First-principles data

Formula; Space group; Functional; Result
tetragonal Li2BaSiSe4; #121; HSE06; "volume of the conventional unit cell 401.8 Å³; number of atoms in the cell 16; volume per atom 25.11 Å³"
trigonal SnHgS2; #164; PBEsol; unit-cell volume (Z = 1) 100.6 Å³
rhombohedral Sn2Mg3S4Se; #160; SevenNet-0 (machine-learned potential); "volume of the conventional unit cell (hexagonal axes) 819.8 Å³; number of formula units Z 3; volume per atom 27.33 Å³"
cubic ScCdPd4; #216; HSE06; "volume of the unit cell 410.4 Å³; number of atoms in the cell 24"